DFT results

crystal & space group & system & experimental value & functional & remark & result \\
\hline
Hf6CuTe2 & P-62m, hexagonal & - & - & PET-MAD-S 1.6 (machine-learned potential) & - & elastic constant C44 74.35 GPa; Poisson's ratio (Hill average) 0.268; longitudinal speed of sound in a polycrystal 4.143 km/s; transverse speed of sound in a polycrystal 2.334 km/s; elastic Debye temperature 282.0 K \\
CdO (cadmium oxide) & Pm-3n, cubic & - & CdO (Fm-3m): electron mass = 0.2 m_e (300 K) & r²SCAN & - & mean electron mass 0.17 m_e \\
Y2Cu3Sn6 & I4mm, tetragonal & - & - & r²SCAN & - & states at the Fermi level 0.28 per eV per atom \\
half-Heusler HfPtGe & - & +3.6% [001] uniaxial strain & - & optB88-vdW & - & lowest optical phonon at the zone centre (negative if imaginary) 160.6 cm⁻¹ \\
Al3AsSe3 & Cm, monoclinic & - & - & r2SCAN and r2SCAN+rVV10 & - & highest polar longitudinal frequency 449 cm-1 \\
C18H15AgN4O4 & P-1, triclinic & - & - & r2SCAN+rVV10 shifted to the HSE06 gap & - & refractive index at 589 nm (at 36° from b) 1.60; refractive index at 589 nm (at 29° from a) 1.91; refractive index at 589 nm (at 38° from c) 1.97 \\
Ca(OH)I & C2/m, monoclinic & - & - & r2SCAN+rVV10 & - & mean Bader basin volume (Ca) 13.5 Å³; mean Bader basin volume (O) 17.5 Å³; mean Bader basin volume (H) 2.9 Å³; mean Bader basin volume (I) 48.4 Å³ \\
Ba3Sc4O9 & R-3m, rhombohedral & - & - & r²SCAN & - & mean Bader charge (Ba) 1.53 e; mean Bader charge (Sc) 2.05 e; mean Bader charge (O) -1.42 e \\
CuAu-ordered CuInS2 & P-4m2 & +3% biaxial strain in the (110) plane & - & PBEsol & - & lowest optical phonon at the zone centre (negative if imaginary) 65.02 cm⁻¹ \\
La4Ni3Ge12 & Pmm2 & - & - & r²SCAN & - & electrons per atom (filled shells, La 5d) 2.3; band centre from the Fermi level (filled shells, La 5d) -2.67 eV; electrons per atom (filled shells, La 4f) 0.2; band centre from the Fermi level (filled shells, La 4f) -1.82 eV; electrons per atom (filled shells, Ni 3d) 8.9; band centre from the Fermi level (filled shells, Ni 3d) -2.19 eV \\
TaV & Cmcm & - & - & r²SCAN & - & states at the Fermi level 0.70 per eV per atom \\
NaNd(SO4)2 & P-1, triclinic & Vac_Na^×, Na-rich & - & r²SCAN & - & unrelaxed formation energy 6.13 eV; change of net moment without 4f moments 1 μB \\
HfZrO4 & Pc & Mg on Hf's site next to Sc on Hf's site, an ordered alloy & - & HSE06 & the host may rearrange around Mg_Hf–Sc_Hf(+2); shallow levels aren't counted & highest stable charge 2 e \\
rhombohedral RbTbS2(0001)/orthorhombic InPO4(010) stack & - & - & - & r2SCAN+rVV10 & - & work of separation 0.53 J/m²; shortest distance across 2.83 Å; interface dipole -4.00 eV \\
K2NiPd3F12 & P1, triclinic & - & - & r2SCAN+U & - & net moment 0.00 μB/atom \\
KNiPO4·H2O & Pmn21 & (100) surface, ending in O over H & - & r2SCAN+U & - & surface energy 0.60 J/m2 \\
Rb2CaHgF6 & Fm-3m, cubic & - & - & HSE06 & - & volume 18.6 Å³/atom \\
AgMgPO4 & I-4, tetragonal & - & - & r²SCAN & - & mean electron mass 0.52 m_e \\
Hf6PtAl2 & P-62m, hexagonal & at p = 8 GPa & - & PET-MAD-S 1.6 (machine-learned potential) & - & lowest optical phonon at the zone centre (negative if imaginary) 86.27 cm⁻¹ \\
SrCa2In2As4 & C2/m, monoclinic & - & - & PBEsol & - & calculated band gap 0.28 eV \\
face-centered cubic Pt(111)/trigonal SiTe2(0001) stack & - & - & - & r2SCAN+rVV10 & - & work of separation 1.99 J/m²; shortest distance across 2.52 Å; contact potential 0.81 eV \\
Mn2IrCo3Ga2 & P-4m2, tetragonal & - & - & mBEEF & - & density of states within about 0.2 eV of the Fermi level 0.706 states/eV per atom; spin polarisation near the Fermi level -5.12 %; largest spin moment on one atom 3.313 μB \\
Y2Ni2Zn & C2/c, monoclinic & - & - & r²SCAN & - & field gradient Vzz (Y) 5.29 ×10²¹ V/m²; field gradient's asymmetry (Y) 0.47; field gradient Vzz (Ni) 4.16 ×10²¹ V/m²; field gradient's asymmetry (Ni) 0.21; quadrupole coupling size (Ni) 16.3 MHz; highest NQR line (Ni) 8.20 MHz \\
LaTiRh2Al & I-4m2, tetragonal & - & - & r²SCAN & - & interband ε2 (3 eV) 17; interband ε2 (5 eV) 8.7 \\
Nb4Sn3 & I4/mmm, tetragonal & - & - & HISS & - & density of states within about 0.4 eV of the Fermi level 0.421 states/eV per atom \\
AgCu2AsS4 & I-4, tetragonal & - & - & HSE06 & - & calculated least direct gap 1.22 eV; calculated band gap with spin-orbit coupling 1.20 eV; density 4.57 g/cm³; energy above competing phases 30 meV/atom \\
Cu2CdSnTe3Se & Cm & electrons & - & r2SCAN with spin–orbit coupling & The undoped crystal's own electrons and holes change the coefficient by 10 μV/K or more up to 10¹⁹ per cm³ at 300 K, up to 10¹⁹ at 600 K and up to 10²⁰ at 900 K, and the second set's often at heavier doping and lower temperature too. Those values hang on the gap, and on giving electrons and holes the same relaxation time. r2SCAN usually makes a gap too narrow. HSE06 gives these bands a gap of 0.51 eV & highest power factor over relaxation time (with a coefficient of at least 100 microvolt per K, 300 K) 2.3 ×10¹⁰ W/(m K² s); highest power factor over relaxation time (with a coefficient of at least 100 microvolt per K, 600 K) 8.3 ×10¹⁰ W/(m K² s); highest power factor over relaxation time (with a coefficient of at least 100 microvolt per K, 900 K) 16 ×10¹⁰ W/(m K² s) \\
La3CuO2S3 & Pnma, orthorhombic & - & - & r²SCAN & - & strongest infrared line 302 cm-1; strongest infrared line's intensity 1045 km/mol; total infrared intensity 6462 km/mol; highest polar longitudinal frequency 498 cm-1 \\
YZrZn17 & R3m, rhombohedral & - & - & r²SCAN & - & resistivity times mean free path along worst axis 22.9 ×10⁻¹⁶ Ω m² \\
CsTlBe2F8 & C2/m, monoclinic & - & - & r²SCAN & - & volume 16.4 Å³/atom \\
RbCdCl3 & Pnma & S on Cl's site, site 4c at 0.47 0.25 0.1 & - & r2SCAN+rVV10 with HSE06 band edges & - & zero phonon line (electron capture at charge 0) 3.13 eV; relaxation energy (electron capture at charge 0) 1.07 eV; mean phonon energy (electron capture at charge 0) 21 meV; lower bound on the Huang Rhys factor (electron capture at charge 0) 50.5; classical barrier to nonradiative capture (electron capture at charge 0) 0.99 eV; emission peak if radiative (electron capture at charge 0) 2.06 eV \\
CaMo2O4 & Pmmn & - & - & r2SCAN+U shifted to the HSE06 gap & - & refractive index at 589 nm (along a) 2.42; refractive index at 589 nm (along b) 2.19; refractive index at 589 nm (along c) 2.43 \\